First-principles data

AlAgTe₂ (Pmn2₁, orthorhombic) | r2SCAN+rVV10 | mean phonon frequency (Ag): 80 cm-1 | mean phonon frequency (Al): 266 cm-1 | mean phonon frequency (Te): 106 cm-1
PtSnF6 (C2/m), at 300 K | r2SCAN+rVV10 | median speed (heat carriers along the worst direction): 1.1 km/s | median lifetime (heat carriers along the worst direction): 5.6 ps
ZnNi₂Co (P4/mmm, tetragonal) | DFT (PBEsol) | orbital moment of the most magnetic element: 0.081 μB
La6In2ON (Fm-3m) | r2SCAN+rVV10 | field gradient Vzz (La): -17.2 ×10²¹ V/m² | field gradient's asymmetry (La): 0.00 | quadrupole coupling size (La): 85.5 MHz | highest NQR line (La): 18.3 MHz | field gradient Vzz (In): 0.00 ×10²¹ V/m² | field gradient Vzz (O): 0.00 ×10²¹ V/m²
fcc Cu(100) grown on tetragonal BaWO₄(001) | r2SCAN+rVV10 (remark: this method failed a lab check: work of separation) | work of separation: 0.709 J/m²
Al4GeS7 (Pmn21) | r2SCAN meta-GGA (remark: without LO-TO splitting) | top optical phonon: 550 cm-1
AlGa₃Ir₄La₂ (P4̄m2, tetragonal) | r2SCAN meta-GGA | reflectance (450 nm): 56 % | reflectance (550 nm): 53 % | reflectance (633 nm): 54 % | reflectance (650 nm): 54 %
Ga₄Ge₃ (P6₃/m, hexagonal) | r2SCAN meta-GGA | net moment: 0.0 μB/atom
dolomite-type BaTiB₂O₆, Si_{B} center | DD-RSH-CAM (remark: further charges may be stable; The perfect crystal gains by a distortion that a defect or a carrier set off in another calculation, so it is probably unstable at 0 K, and these numbers are for the undistorted form) | transition level above valence band (+1/0): 3.96 eV
NaSi₂N₃ (Cmc2₁, orthorhombic), neutral Va_{N} center | r2SCAN meta-GGA | change of the net moment by a vacancy: 1 μB
amorphous hafnium barium silicon aluminum oxide (Ba/(Hf+Ba+Si+Al) = 0.27, Si/(Hf+Ba+Si+Al) = 0.2, Al/(Hf+Ba+Si+Al) = 0.09) | r2SCAN+rVV10 (remark: a learned potential made the glass) | Cahill-Pohl minimum thermal conductivity at 300 K: 0.75 W/(m K) | Cahill-Pohl minimum thermal conductivity at high temperature: 0.81 W/(m K) | longitudinal speed of sound: 4.29 km/s | transverse speed of sound: 2.26 km/s
amorphous Ge8Si8Se75Te9 | r2SCAN+rVV10 (remark: a learned potential made the glass) | density: 4.208 g/cm³ | Young's modulus: 14.102 GPa | mean coordination: 2.347 | mean bond length: 2.386 Å | formation energy: -0.102 eV/atom
ZrNiSb (P63mc), on the lattice of TiNiSb | r2SCAN meta-GGA | phonon-limited resistivity at 300 K: 41 μΩ cm
Ba2Ag2ZnO2Se2 (Cmce) | r2SCAN meta-GGA | calculated band gap: 1.5 eV
RuO2 (P42/mnm) | HSE06 hybrid DFT | calculated least direct gap: 0.64 eV | density: 7.06 g/cm³ | energy above competing phases: -243 meV/atom; vs experimental value: density = 6970 kg/m³ (tetragonal, 298 K)
Na₂CaVO₉P₂ (Pnma, orthorhombic) | r2SCAN+U | hole mass (along b): 11 m_e | hole mass (along a): 31 m_e